- monoclinic RuN3Cl2 (C2/m, monoclinic): r²SCAN+rVV10 mass per unit volume 3.06 g/cc, energy above the lowest-energy combination of other phases -72 meV per atom, cohesive energy (E_coh) 4.41 eV/atom
- CaNiGeH (P4/nmm): DFT (r2SCAN) L* value 71, CIELAB a* 7, CIE 1976 b* coordinate 12, CIE 1976 a,b chroma 14